DFT results

lithium lead niobium oxide (LiPb2NbO5) (space group Pmm2) / vdW-DF-cx / cell volume V (Z = 1) 133.8 Å³
mercury zinc telluride (Hg2ZnTe3) (space group C2) / PET-OMat-S+D3(BJ) (machine-learned potential) / unit cell volume 346.6 Å³ / number of formula units Z 2
titanium palladium germanide (TiPdGe) (space group P-6m2) / r²SCAN / cell volume (3 atoms) 46.11 Å³
intermetallic YTc2 (space group C2/c) / r²SCAN / volume of the unit cell 443.0 Å³ / number of atoms in the cell 24
Sc6PAs5 (space group C2/m) / PBEsol / cell volume V (24 atoms) 468.0 Å³ / volume per atom 19.50 Å³
intermetallic FeCo (space group R-3m) / SevenNet-l3i5 (machine-learned potential) / volume of the unit cell (hexagonal axes, Z = 3) 66.24 Å³
C10H11NO2 (space group P21) / r2SCAN+rVV10 / conventional cell volume 413.3 Å³ / number of formula units Z 2
nickel tin telluride (NiSnTe) (space group F-43m) / PBEsol / unit cell volume (Z = 4) 257.3 Å³ / volume per atom 21.44 Å³
LiAlI4 (space group P21/m) / PBE+D3(BJ) / unit cell volume 440.9 Å³ / number of formula units Z 2
vanadium oxide (V25O32) (space group P1) / r2SCAN+U / cell volume V 595.6 Å³ / number of formula units Z 1
Zn19Hf11Zr8TaN40 (space group Cm) / r²SCAN / unit cell volume (Z = 2) 1934 Å³ / volume per atom 12.24 Å³
PbAs2Te4 (space group R-3m) / rVV10 / volume of the conventional unit cell (hexagonal axes, 21 atoms) 654.5 Å³
intermetallic ZrNiAl (space group P63/mmc) / PBEsol / unit-cell volume 93.05 Å³ / number of formula units Z 2
intermetallic Ti4Pd3Au (space group Pm) / r2SCAN+D3(BJ)-ATM / unit cell volume (Z = 1) 125.8 Å³
LaCr2Si2C (space group P4/mmm) / r2SCAN+rVV10 / unit cell volume 86.36 Å³ / number of formula units Z 1 / volume per atom 14.39 Å³
TiSnS2Se2 (space group P2/m) / PBE+D3(BJ) / cell volume V 131.1 Å³ / number of formula units Z 1
cubic zirconium oxide (space group Fm-3m) / PBEsol / volume of the unit cell (Z = 4) 129.1 Å³
magnesium zinc selenide (Mg3ZnSe4) (space group Cm) / PET-OMAD-S (machine-learned potential) / unit cell volume 403.0 Å³ / number of formula units Z 2
ordered CsTa0.5Nb0.5O3 (space group P4/mmm) / r²SCAN / volume of the conventional unit cell 139.4 Å³ / number of atoms in the cell 10
intermetallic MgLaMn2Al (space group I-4m2) / HSEsol (remark: doubtful: it relaxed to a cell whose proportions differ from the given one's by over 8%) / cell volume (Z = 2) 233.1 Å³
intermetallic RhIn2 (space group Fddd) / PET-MAD-S 1.6 (machine-learned potential) / unit cell volume (48 atoms) 942.4 Å³
sodium thallium magnesium bromide (NaTlMgBr6) (space group P-31c) / r2SCAN+rVV10 / unit-cell volume (18 atoms) 527.9 Å³ / volume per atom 29.33 Å³
intermetallic MnPt2 (space group Immm) / PBEsol (remark: not the ground state) / unit-cell volume (Z = 2) 85.79 Å³
chalcopyrite magnesium silicon arsenide / revPBE+D3 / unit cell volume (Z = 4) 376.4 Å³